Computed values

formula & symmetry & method & result \\
\hline
oldhamite (calcium sulfide) & - & MACE-MPA-0 (machine-learned potential) & unit-cell volume 187.5 Å³; number of atoms in the cell 8 \\
sodium strontium thallium chloride NaSrTlCl6 & P312 & r²SCAN & conventional cell volume 262.7 Å³; number of atoms in the cell 9 \\
barium palladium scandium selenide BaPdScSe3 & P21/m & r²SCAN+rVV10 & conventional cell volume 300.2 Å³; number of atoms in the cell 12 \\
InAlGa2PSb3 & Cm & OFR2 & unit cell volume 441.4 Å³; number of atoms in the cell 16 \\
strontium zinc germanide SrZn2Ge2 & P-3m1 & r²SCAN & volume of the conventional unit cell (Z = 1) 113.5 Å³ \\
RhBO3 & R-3c & r²SCAN & volume of the unit cell (hexagonal axes) 270.3 Å³; number of atoms in the cell 30 \\
intermetallic SrAu2Ga & R-3m & DFT-LDA & volume of the conventional unit cell (hexagonal axes, Z = 3) 268.7 Å³ \\
Co4CuGa5 & P4/mmm & r²SCAN & conventional cell volume (Z = 1) 119.5 Å³ \\
NpMn2 & Fd-3m & r²SCAN & cell volume V 413.8 Å³; number of formula units Z 8 \\
barium aluminum oxide Ba4Al8O15 & P6322 & r²SCAN & cell volume V 819.7 Å³; number of atoms in the cell 54; volume per atom 15.18 Å³ \\
ZnSnSb2 & I-42d & HSEsol & cell volume V 490.1 Å³; number of atoms in the cell 16 \\
GdAuAsSb & P4/nmm & PBE+U & unit-cell volume 183.9 Å³; number of formula units Z 2; volume per atom 22.99 Å³ \\